DFT results

Compound & Symmetry & Method & Result \\
\hline
HfTaC2 & R-3m, #166 & r2SCAN meta-GGA & unit-cell volume (hexagonal axes) 140.6 Å³; number of atoms in the cell 12 \\
SiS2 & Pna2_1, #33 & PET-OMAD-S (machine-learned potential) & cell volume 258.8 Å³; number of atoms in the cell 12 \\
SrPbF6 & Fm-3m, #225 & SCAN+rVV10 & volume of the conventional unit cell 709.8 Å³; number of formula units Z 4; volume per atom 22.18 Å³ \\
La2Pt3HgSn4 & P-4m2, #115 & r2SCAN meta-GGA & unit cell volume 235.1 Å³; number of formula units Z 1 \\
Tl2CaPbBr6 & Fm-3m, #225 & r2SCAN meta-GGA & unit cell volume 1535 Å³; number of atoms in the cell 40; volume per atom 38.38 Å³ \\
Na2ThAs2 & P-3m1, #164 & MACE-MPA-0 (machine-learned potential) & unit cell volume 133.5 Å³; number of formula units Z 1; volume per atom 26.70 Å³ \\
AuZn2 & Fm-3m, #225 & WC & unit-cell volume 216.5 Å³; number of formula units Z 4 \\
GeSb2Te4 & R3m & rev-vdW-DF2 & cell volume V (hexagonal axes) 654.7 Å³; number of atoms in the cell 21 \\
BaGeP2S6 & Pc, #7 & r²SCAN+rVV10 & unit-cell volume 490.2 Å³; number of atoms in the cell 20 \\
LaV2O6 & C2/m, #12 & r2SCAN meta-GGA & cell volume V 272.3 Å³; number of formula units Z 2; volume per atom 15.13 Å³ \\
Cs2HgSnTe4 & I-42m, #121 & r²SCAN+rVV10 & cell volume V 620.5 Å³; number of atoms in the cell 16 \\
ZnSn2O5 & Cmcm, #63 & rigid-ion Morse (force field) & unit cell volume 412.1 Å³; number of formula units Z 4 \\